Computed values

With r2SCAN, we obtain for Ni3AlGe [P-1, No. 2] a principal EFG component Vzz at the Al site of 1.48 ×10²¹ V/m², an EFG asymmetry parameter η at the Al site of 0.07, an Al NQCC (absolute value) of 5.26 MHz, a highest Al NQR frequency of 1.58 MHz, a principal EFG component Vzz at the Ge site of -4.23 ×10²¹ V/m² and an EFG asymmetry parameter η at the Ge site of 0.95. With r2SCAN, we obtain for LaGeBO5 stillwellite [P3_1, No. 144] a computed bandgap of 4.81 eV. Calculations on a MgEr/AlGaN2(000-1) Schottky junction with r2SCAN with HSE06 band edges (remark: this method failed its lab check; 4f levels left out) yield a Schottky barrier Φn of 1.30 eV and a Schottky barrier Φp of 2.88 eV. With r2SCAN+rVV10 with HSE06 band edges, we obtain for Ag vacancy in Ag2HgSnSe4 [Pmn21] (in the growth that favours it most) (remark: further charges may be stable) a formation energy at the VBM for charge state -1 of 0.61 eV. Calculations on SbNSe [P2_1/c, No. 14] with rVV10 yield a V/N of 31.7 Å3/atom. With r2SCAN, we obtain for V13Al3 [Amm2, No. 38] a magnetization of 0.058 T and an electron spin polarisation at εF of -9 %. With r2SCAN with HSE06 band edges, we obtain for a Se vacancy in CuAlTeSe [Cc, No. 9] (at the chemical potential limit most favorable to the defect) a formation energy at the VBM for charge state +2 of 2.01 eV, a formation energy at the VBM for charge state +1 of 3.01 eV, a formation energy at the VBM for charge state 0 of 2.46 eV, a formation energy at the VBM for charge state -1 of 3.63 eV, a formation energy at the VBM for charge state -2 of 5.33 eV and a formation energy at the VBM for charge state -3 of 8.20 eV. Calculations on Mg at the In position in ordered In0.5Al0.5N [I-42d, No. 122] with HSE06 (remark: further charges may be stable) yield a transition level ε(0/−) measured from the VBM of 0.44 eV and a transition level ε(0/−) measured down from the CBM of 2.09 eV. Calculations on Ag2GaNbO2(AsO4)2(001) surface [Pna2_1, No. 33] with r2SCAN+rVV10 yield a γ_surf of 0.90 J m⁻². With r2SCAN, we obtain for a TiSi2/Si(001) Schottky junction, with segregated Se an interfacial energy γ of 1.40 J m⁻². With r2SCAN+rVV10, we obtain for Tl3PmSb2S6 [C2/m, No. 12] (remark: 4f levels left out) an E_above_hull of 28 meV/atom, a mass per unit volume of 6.34 g cm⁻³ and a formation energy with SOC of -0.782 eV atom⁻¹. With r2SCAN with HSE06 band edges, we obtain for Si at the As position in SrAs2O6 [P-31m, No. 162] a full width at half maximum of the emission band at room temperature for electron capture at charge 0 of 0.75 eV. Calculations on Pt3Pd2In [Fddd, No. 70] (-1% biaxial strain parallel to (001)) with r2SCAN yield a N(E) within ~0.4 eV of EF of 0.803 states/eV per atom and an average in-plane stress (tensile positive) of -2.706 GPa. Calculations on Ca2IrB [R3m] with SevenNet-l3i5 (machine-learned potential) yield a bulk modulus of 36 GPa. With r2SCAN, we obtain for AlNbO4 [C2/m, No. 12] a computed bandgap of 3.39 eV. Calculations on CaMn2O6 [C2/m, No. 12] with r2SCAN+U yield a principal EFG component Vzz at the Ca site of -3.34 ×10²¹ V/m², an EFG asymmetry parameter η at the Ca site of 0.05, a Ca NQCC (absolute value) of 3.29 MHz, a highest Ca NQR frequency of 0.705 MHz, a principal EFG component Vzz at the Mn site of -2.59 ×10²¹ V/m² and an EFG asymmetry parameter η at the Mn site of 0.26. Calculations on CaScAg6 [C2/m, No. 12] with r2SCAN yield a free-carrier plasma energy without interband screening of 4.63 eV, a lowest bare plasma energy over all polarisations of 4.05 eV, an energy of the lowest plasmon mode of 9.49 eV, a plasmonic figure of merit −ε′/ε″ at 633 nm of 0.49, an absorptance averaged over the solar spectrum in the opaque limit of 35 % and a daylight transmission at 10 nm thickness of 35 %. Calculations on C5H4F2OS2 [C2/c, No. 15] with HSE06+D3(BJ) yield a bulk modulus of 8 GPa. With r2SCAN, we obtain for Ca2Pt6Ge [C2/m] a free-carrier plasma energy without interband screening of 3.59 eV, a lowest bare plasma energy over all polarisations of 2.70 eV, an energy of the lowest plasmon mode of 12.46 eV, a plasmonic figure of merit −ε′/ε″ at 633 nm of 0.39, an absorptance averaged over the solar spectrum in the opaque limit of 38 % and a daylight transmission at 10 nm thickness of 25 %. With HSEsol, we obtain for NbCu2 [I4/mmm, No. 139] (constrained to the NbPt2 lattice) (remark: without LO-TO splitting) a maximum zone-center phonon frequency (no LO-TO splitting) of 194 cm⁻¹. With r2SCAN+U, we obtain for Ra2Fe2O5 [P4/mmm, No. 123] a separation of the two highest valence bands in the VBM spin channel of 0.00 eV. Calculations on Nb6MoNi [I4/mmm, No. 139] with r2SCAN yield a product of resistivity and electron mean free path along the least favourable axis of 16.0 ×10⁻¹⁶ Ω m². With r2SCAN, we obtain for Ba5MnN5 [C2/m, No. 12] a K/μ of 2.06, a longitudinal wave velocity of 3.48 km/s, a shear-wave speed cs of 1.89 km/s, a vm of 2.11 km/s, a θ_Debye of 216 K and a minimum lattice thermal conductivity of 0.48 W m-1 K-1. Calculations on MgPtBi [F-43m, No. 216] with r2SCAN yield a free-carrier plasma energy without interband screening of 5.86 eV, an energy of the lowest plasmon mode of 13.86 eV, an absorptance averaged over the solar spectrum in the opaque limit of 46 %, a daylight transmission at 10 nm thickness of 46 % and a mean imaginary part of the interband dielectric function from 800 to 2500 nm of 7.3. With r2SCAN+rVV10 shifted to the HSE06 gap, we obtain for PmPaSe4 [C2/m, No. 12] (remark: 4f levels left out) a computed E_onset − Eg of 0.36 eV, a direct absorption edge (α = 10 μm⁻¹) of 2.66 eV, a direct contribution to the absorption coefficient at 589 nm of 0.38 per μm and an ideal solar cell efficiency for a 0.5 μm thick absorber with direct absorption only of 15.8 %. Calculations on ordered Mg0.75Cd0.25S [Pm-3m, No. 221] with r2SCAN+rVV10 yield a V/N of 18.2 Å3/atom. With r2SCAN with HSE06 band edges, we obtain for Mg at the Sc position in Ba2ScSbO6 [Fm-3m, No. 225] (remark: further charges may be stable) a number of unpaired electrons in the 0 charge state of 1 and a number of unpaired electrons in the -1 charge state of 0.00. Calculations on an Ir2Si/Si(001) Schottky junction, with segregated Y with r2SCAN with HSE06 band edges (remark: this method failed its lab check) yield a Schottky barrier Φn of 0.69 eV and a Schottky barrier Φp of 0.43 eV. With r2SCAN, we obtain for Ca3HfSi2O9 [P2_1/c, No. 14] a modulus of elasticity in shear of 59.5 GPa, an E-modulus of 152 GPa, a Poisson's ratio of 0.28, a mass per unit volume of 4.26 g cm⁻³, a bulk modulus B of 115 GPa and an AU of 0.18. With r2SCAN+rVV10 and r2SCAN, we obtain for SnGeSe4 [P-42c] a maximum thickness-shear-mode (TSM) coupling coefficient k² of 0.4 %, a highest transverse thin-film piezoelectric coefficient e31,f of 0.11 C/m² and a largest energy harvesting figure of merit e31,f²/ε of 0.13 GPa. With r2SCAN+rVV10, we obtain for ordered W0.5Mo0.5Te0.5Se0.5S [P3m1, No. 156] (evaluated at temperature T = 300 K) a cutoff frequency for 50% of the phonon heat transport of 85 cm⁻¹ and a cutoff frequency for 90% of the phonon heat transport of 135 cm⁻¹. Calculations on LiMnVO4 [Cmcm] (temperature: 300) with r2SCAN+U yield a relative weight of four-phonon processes in the scattering of heat-conducting phonons at room temperature (r2SCAN+U Boltzmann transport) of 6.2 % and a phonon mean free path at 50% cumulative lattice thermal conductivity at room temperature (BTE, r2SCAN+U) of 22.0 nm.